DFT results

Q: What does vdW-DF3-opt1 give for V5Mo2 (space group I4/mmm, no. 139)?
A: The cell volume is 190.5 Å³ and the number of formula units Z is 2.